Calculated properties

Q: What does HSE03 give for NiPd2Ta [P4/mmm, tetragonal] (-3.6% equibiaxial strain in (001), other strain components zero)?
A: The minimum optical phonon frequency ω_min at the Γ point (imaginary modes negative) is 123.9 1/cm.

Q: What does MACE-MPA-0 (machine-learned potential) give for CoFe2 [I4/mmm, tetragonal] (at p = 8 GPa)?
A: The minimum optical phonon frequency ω_min at the Γ point (imaginary modes negative) is 211.8 1/cm.

Q: What does DFT (r2SCAN) give for ZnCd3S3Te [Pm, monoclinic] (+1% equibiaxial strain in (010), other strain components zero)?
A: The minimum optical phonon frequency ω_min at the Γ point (imaginary modes negative) is 43.87 1/cm.

Task: estimate the vdW-DF-C09 result for BiSI [P2_1/m, monoclinic] (with the lattice vectors of BiSBr).
Answer: minimum optical phonon frequency ω_min at the Γ point (imaginary modes negative) 46.82 1/cm

Task: estimate the DFT-PBEsol result for CoYH6 [R-3m, rhombohedral].
Answer: minimum optical phonon frequency ω_min at the Γ point (imaginary modes negative) 92.72 1/cm, average ε∞ 9.191, n∞ (orientational average) 3.032 and refractive index difference ne − no 0.124

Q: What does PET-OMat-S (machine-learned potential) give for Sc4CaSrO8 [F-43m, cubic] (+2.25% equibiaxial strain in (110), other strain components zero)?
A: The minimum optical phonon frequency ω_min at the Γ point (imaginary modes negative) is 134.4 1/cm.

Task: estimate the DFT-PBEsol result for SiO2 [I-42d, tetragonal] ([110] axis strained uniaxially by +2%).
Answer: minimum optical phonon frequency ω_min at the Γ point (imaginary modes negative) 117.6 1/cm, average ε∞ 2.215 and n∞ (orientational average) 1.488
Measurements on unstrained SiO2 (amorphous) find an electronic permittivity of 2.1 and a refractive index of 1.46 (glass).

Q: What does DFT-PBEsol give for wolframite-type VInO4 [P2/c, monoclinic] (+3% equibiaxial strain in (001), other strain components zero)?
A: The minimum optical phonon frequency ω_min at the Γ point (imaginary modes negative) is 64.30 1/cm, the average ε∞ is 6.933 and the n∞ (orientational average) is 2.633.

Q: What does PET-OMAD-S (machine-learned potential) give for AlAgZr2 [P4/mmm, tetragonal]?
A: The minimum optical phonon frequency ω_min at the Γ point (imaginary modes negative) is 103.6 1/cm.

Task: estimate the PET-OMAD-S (machine-learned potential) result for powellite (MoCaO4).
Answer: minimum optical phonon frequency ω_min at the Γ point (imaginary modes negative) 104.1 1/cm

Task: estimate the HSE06+D3(BJ) result for SbOF [Pna21].
Answer: minimum optical phonon frequency ω_min at the Γ point (imaginary modes negative) 45.14 1/cm

Q: What does DFT-PBEsol give for BiAl2SbTe4 [P2/m, monoclinic] (with the lattice vectors of Al2BiAsTe4)?
A: The minimum optical phonon frequency ω_min at the Γ point (imaginary modes negative) is 26.11 1/cm.

Q: What does HSEsol give for Al2PtIr2FeTi2 [P-4m2, tetragonal]?
A: The minimum optical phonon frequency ω_min at the Γ point (imaginary modes negative) is 97.60 1/cm.

Q: What does PET-MAD-S 1.6 (machine-learned potential) give for Cd2Si2AsP3 [C2, monoclinic]?
A: The minimum optical phonon frequency ω_min at the Γ point (imaginary modes negative) is 63.60 1/cm.

Q: What does PET-OMat-S (machine-learned potential) give for Al2CuRhFe2Ti2 [P-4m2, tetragonal]?
A: The minimum optical phonon frequency ω_min at the Γ point (imaginary modes negative) is 129.4 1/cm.

Q: What does PET-OMat-S (machine-learned potential) give for Ni4Ir3RuGe4 [P3m1, trigonal]?
A: The minimum optical phonon frequency ω_min at the Γ point (imaginary modes negative) is 36.10 1/cm.

Q: What does DFT (r2SCAN) give for YBiO3 [R-3] (at 2 GPa)?
A: The minimum optical phonon frequency ω_min at the Γ point (imaginary modes negative) is 112.1 1/cm, the average ε∞ is 4.992, the n∞ (orientational average) is 2.234 and the refractive index difference ne − no is -0.069.

Q: What does hybrid DFT (HSE06) give for Ag5Al [P4/mmm] (+1.5% uniaxial strain along [100])?
A: The minimum optical phonon frequency ω_min at the Γ point (imaginary modes negative) is 57.04 1/cm.

Task: estimate the DFT-PBEsol result for SnGe3C8 [P3m1, trigonal].
Answer: minimum optical phonon frequency ω_min at the Γ point (imaginary modes negative) 66.39 1/cm

Q: What does DFT-PBEsol give for Rb2PbI4 [C2/m]?
A: The minimum optical phonon frequency ω_min at the Γ point (imaginary modes negative) is 31.44 1/cm, the average ε∞ is 4.425 and the n∞ (orientational average) is 2.103.

Q: What does DFT-PBEsol give for HfMgF6 [R-3, rhombohedral]?
A: The minimum optical phonon frequency ω_min at the Γ point (imaginary modes negative) is 25.11 1/cm, the average ε∞ is 2.009, the n∞ (orientational average) is 1.417 and the refractive index difference ne − no is 0.000.

Task: estimate the DFT-PBEsol result for Y2HfN3 [I4/mmm].
Answer: minimum optical phonon frequency ω_min at the Γ point (imaginary modes negative) 143.6 1/cm, ρph(300 K) in the ab plane 16.16 μΩ-cm, phonon contribution to the c-axis resistivity at room temperature 15.54 μΩ-cm, λep 0.398 and electron mean free path at room temperature 10.25 nm

Q: What does DFT-PBEsol give for Al2InP3 [I-4m2, tetragonal] (at p = 4 GPa)?
A: The minimum optical phonon frequency ω_min at the Γ point (imaginary modes negative) is 78.44 1/cm, the average lattice thermal conductivity at room temperature is 26.61 W m⁻¹ K⁻¹, the κL perpendicular to c at room temperature is 31.07 W m⁻¹ K⁻¹ and the isotropic average of the lattice thermal conductivity tensor at room temperature in the absence of isotopic disorder is 26.66 W m⁻¹ K⁻¹.

Task: estimate the PET-OMat-S (machine-learned potential) result for NiW [Cmcm, orthorhombic].
Answer: minimum optical phonon frequency ω_min at the Γ point (imaginary modes negative) 75.11 1/cm